Computed values

## AgKS2SeZr [No. 11]
r2SCAN results
K a-axis RMS displacement at 298 K: 0.155 Å
rms displacement of K along the b axis at 298 K: 0.132 Å
rms thermal displacement of K atoms parallel to c at 298 K: 0.168 Å
Ag a-axis RMS displacement at 298 K: 0.166 Å
rms displacement of Ag along the b axis at 298 K: 0.121 Å
rms thermal displacement of Ag atoms parallel to c at 298 K: 0.133 Å

## H10Mn3N4O2S8Sb4 [No. 2]
r²SCAN+rVV10 results
H a-axis RMS displacement at 298 K: 0.203 Å
rms displacement of H along the b axis at 298 K: 0.182 Å
rms thermal displacement of H atoms parallel to c at 298 K: 0.220 Å
S a-axis RMS displacement at 298 K: 0.127 Å
rms displacement of S along the b axis at 298 K: 0.123 Å
rms thermal displacement of S atoms parallel to c at 298 K: 0.124 Å

## BBaLiS3 [No. 14]
r2SCAN results
B a-axis RMS displacement at 298 K: 0.111 Å
rms displacement of B along the b axis at 298 K: 0.102 Å
rms thermal displacement of B atoms parallel to c at 298 K: 0.111 Å
S a-axis RMS displacement at 298 K: 0.137 Å
rms displacement of S along the b axis at 298 K: 0.112 Å
rms thermal displacement of S atoms parallel to c at 298 K: 0.132 Å

## H4Na2O4Zn [No. 14]
r2SCAN results
O a-axis RMS displacement at 298 K: 0.126 Å
rms displacement of O along the b axis at 298 K: 0.127 Å
rms thermal displacement of O atoms parallel to c at 298 K: 0.128 Å
H a-axis RMS displacement at 298 K: 0.196 Å
rms displacement of H along the b axis at 298 K: 0.168 Å
rms thermal displacement of H atoms parallel to c at 298 K: 0.182 Å

## Ca2ZnMoO6 [P21/c]
r2SCAN results
Mo a-axis RMS displacement at 298 K: 0.063 Å
rms displacement of Mo along the b axis at 298 K: 0.061 Å
rms thermal displacement of Mo atoms parallel to c at 298 K: 0.061 Å
O a-axis RMS displacement at 298 K: 0.085 Å
rms displacement of O along the b axis at 298 K: 0.084 Å
rms thermal displacement of O atoms parallel to c at 298 K: 0.085 Å

## K2LiCdCl5 [Cmc21]
r²SCAN+rVV10 results
K a-axis RMS displacement at 298 K: 0.143 Å
rms displacement of K along the b axis at 298 K: 0.169 Å
rms thermal displacement of K atoms parallel to c at 298 K: 0.188 Å
Li a-axis RMS displacement at 298 K: 0.160 Å
rms displacement of Li along the b axis at 298 K: 0.197 Å
rms thermal displacement of Li atoms parallel to c at 298 K: 0.183 Å

## NaAgZr2F11 [P-1]
r2SCAN results
Na a-axis RMS displacement at 298 K: 0.129 Å
rms displacement of Na along the b axis at 298 K: 0.143 Å
rms thermal displacement of Na atoms parallel to c at 298 K: 0.180 Å
Ag a-axis RMS displacement at 298 K: 0.105 Å
rms displacement of Ag along the b axis at 298 K: 0.110 Å
rms thermal displacement of Ag atoms parallel to c at 298 K: 0.097 Å

## H3In2O9P3 [No. 176]
r2SCAN results
rms thermal displacement of O atoms parallel to c at 298 K: 0.128 Å
rms displacement of O perpendicular to c at 298 K: 0.145 Å